With HSE06 with spin–orbit coupling, we obtain for a Si1−xSnx (x = 0.125)/Si1−xGex (x = 0.46875) heterostructure on Si0.5Ge0.5(001) a conduction band discontinuity ΔEc (positive if higher in Si0.53125Ge0.46875) of 0.125 eV, a valence band discontinuity ΔEv (positive if higher in Si0.875Sn0.125) of -0.013 eV, a calculated Eg(Si0.875Sn0.125) of 0.844 eV and a calculated Eg(Si0.53125Ge0.46875) of 0.955 eV. Calculations on Sc3As (space group Pnma, No. 62) with r2SCAN yield a hyperbolic spectral bandwidth Δ(ħω) of 0.00 eV and an average interband ε₂ between 800 and 2500 nm of 30. With r2SCAN, we obtain for Y4ZnBi (space group F-43m, No. 216) an atomic volume of 29 Å³/atom. With PET-OMAD-S (machine-learned potential), we obtain for Tl2In2BrCl5 (space group P1, No. 1) an atomic volume of 32 Å³/atom. Calculations on interstitial S in Y3GaS6 (space group Cmc21) with r2SCAN with HSE06 band edges yield a (0/+2) transition level above the valence band of 0.80 eV, a (0/+2) transition level below the conduction band of 2.30 eV, a (-2/0) transition level above the valence band of 2.25 eV and a (-2/0) transition level below the conduction band of 0.85 eV. With r2SCAN, we obtain for CaPd2In4 (space group Pnma, No. 62) a formation energy from the elements of -0.6 eV atom⁻¹. Calculations on Sr2CaScSe4 (space group P2/m, No. 10) with r2SCAN+rVV10 yield a Sc quadrupolar coupling constant CQ (absolute value) of 1.13 MHz and a highest nuclear quadrupole resonance frequency of scandium of 0.226 MHz. With r2SCAN, we obtain for YZrIr (space group P-62m, No. 189) an EFG Vzz (Y) of 3.19 ×10²¹ V/m², an EFG asymmetry (Y) of 0.26, an EFG Vzz (Zr) of -2.52 ×10²¹ V/m², an EFG asymmetry (Zr) of 0.89, a Zr quadrupolar coupling constant CQ (absolute value) of 10.7 MHz and a highest nuclear quadrupole resonance frequency of zirconium of 2.89 MHz. Calculations on V2MoSiO6 (space group P1, No. 1) with r2SCAN+U and HSE06 yield a high-frequency dielectric constant of 5.81, an ionic part of the relative permittivity of 6.03, an index of refraction (n) of 2.41, a refractive index anisotropy (Δn) of 0.197, a reflectance in the transparent region below the gap of 0.171 and an electronic polarizability αe of 14.7 Å³ per formula unit. With LAK, we obtain for Sc2O2Te (space group P-3m1, No. 164) an atomic volume of 16 Å³/atom. Calculations on NdMoBO6 (space group P21/c, No. 14) with r2SCAN (remark: without LO-TO splitting) yield a highest-frequency Γ mode without LO–TO splitting of 1462 cm^-1. With r2SCAN, we obtain for Al2Se3 (space group Pnma, No. 62) an energy above the ground-state hull of 0.0 meV atom⁻¹, a cohesive energy (E_coh) of 3.96 eV atom⁻¹ and a density ρ of 3.99 g cm⁻³. Experimentally, Al2Se3 (defect wurtzite, P63mc) has a density of 3.91 g/cm³. Experimentally, Al2Se3 (phase not stated) has a cohesive energy of 3.93 eV per atom (heats of formation). With r2SCAN, we obtain for YTa6Sn6 (space group P6/mmm) an incompressibility of 138 GPa. With r2SCAN, we obtain for ZrMnCu4 (space group F-43m, No. 216) a site-projected magnetic moment of Zr of -0.17 Bohr magnetons and a site-projected magnetic moment of Mn of 4.09 Bohr magnetons. With r2SCAN+rVV10 shifted to the HSE06 gap, we obtain for K2LiPS4 (space group Fddd, No. 70) a refractive index na at 589 nm of 1.99, a n (E ∥ b, λ = 589 nm) of 1.99 and a refractive index for 589 nm light polarised parallel to the c-axis of 1.97. Calculations on Ho5YN6 (space group C2/m, No. 12) with r2SCAN yield a mean Bader effective charge QB of Ho of 1.90 e, a mean Bader effective charge QB of Y of 1.97 e and a mean Bader effective charge QB of N of -1.91 e.